Computed values

[r2SCAN+rVV10] K3SbBr6 (R-3): magnetic moment = 0.00 μB per formula unit
[r2SCAN+rVV10] Sn(OH)Br (P-421c): total magnetic moment = 0.00 μB/formula unit